DFT results

Crystal  Symmetry  Theory  Cell volume (9 atoms) [Å³]
MoTaSnSe6  P3m1  optB88-vdW  215.3